Q: What does r2SCAN meta-GGA give for omega-phase Zr?
A: The unit cell volume is 69.42 Å³, the number of atoms in the cell is 3 and the volume per atom is 23.14 Å³.

Q: What does r2SCAN meta-GGA give for HfO7RuSr3 in I4mm?
A: The unit cell volume (Z = 2) is 334.3 Å³.